| compound | space group | case | functional | remark | result |
|---|---|---|---|---|---|
| monoclinic AsBiCu₂Sb₂Sn₂ | No. 5 | - | PBEsol | - | lowest optical phonon at the zone centre (negative if imaginary) 35.63 cm⁻¹ |
| triclinic C₁₅H₁₁CrNO₃ | No. 2 | - | r²SCAN+rVV10 | - | mean Bader charge (N) -1.27 e; mean Bader charge (H) 0.15 e; mean Bader charge (Cr) 1.19 e; mean Bader charge (C) 0.15 e; mean Bader charge (O) -1.25 e |
| cubic Cd₃S₄Zn | No. 215 | Cd vacancy, growth conditions giving the lowest defect formation energy | r²SCAN with HSE06 band edges | further charges may be stable | formation energy with Fermi level in mid gap 2.12 eV |
| NaAc2MnO6 | P21/c | - | r²SCAN+U | - | states at Fermi level with spin-orbit coupling 0.65 per eV per atom |
| orthorhombic Cl₂Nd₂O₈Zr₃ | No. 60 | - | r²SCAN+rVV10 | 4f moments left out | net moment 0.00 μB/atom |
| orthorhombic AuBaSe₃Y | No. 63 | - | r²SCAN+SOC | - | undoped Seebeck coefficient (a, 900 K) -156 μV/K; undoped Seebeck coefficient (b, 900 K) -194 μV/K; undoped Seebeck coefficient (c, 900 K) 366 μV/K |
| NbSbO4 | Pna21 | Nb vacancy | r²SCAN with HSE06 band edges | further charges may be stable | zero phonon line (electron capture at charge +3) 2.32 eV; relaxation energy (electron capture at charge +3) 1.36 eV; emission peak if radiative (electron capture at charge +3) 0.96 eV; emission width at 300 K (electron capture at charge +3) 0.69 eV |
| orthorhombic Mg₂YZn₄ | No. 71 | - | r²SCAN | - | energy of formation -0.24 eV/atom |